Simulation summary

HSE06 gives orthorhombic GaTaO₄ in Cmmm, #65 an a-axis length of 6.464 Å, a lattice constant b of 6.685 Å, a c-axis length of 3.023 Å, a mass density of 8.001 g/cc and an average nearest-neighbor distance ⟨dNN⟩ of 1.974 Å. r2SCAN+rVV10 predicts that BaAl2Te4 in I422 has an in-plane (ab) hole effective mass of 1.0 m_e and a m*h,∥c of 0.43 m_e.